First-principles data

Crystal & Space group & Case & Functional & Average volume per atom [Å3/atom] \\
\hline
ordered Nb$_{2}$Te$_{0.75}$S$_{0.25}$ & I4mm & - & r2SCAN+rVV10+SOC & 21 \\
CaLa$_{2}$Bi$_{9}$ & P4/mmm & - & r2SCAN+rVV10 & 31 \\
La$_{3}$Fe$_{2}$Ge$_{7}$ & Cmmm & - & r²SCAN & 21 \\
EuLuGe$_{4}$N$_{7}$ & P6$_{3}$mc & - & r²SCAN & 13 \\
Zr$_{2}$V$_{3}$Rh & R$\bar{3}$m & - & r²SCAN & 16 \\
KLa$_{2}$NbO$_{6}$ & C2/m & - & r²SCAN & 16 \\
MoPt2-type WPt$_{2}$ & - & -0.75% uniaxial strain along [100] & HSE06 & 15 \\
Sc$_{3}$Zr$_{2}$TiCo$_{6}$ & Cmmm & -1.2% biaxial strain in the (001) plane & PET-OMat-S (machine-learned potential) & 15 \\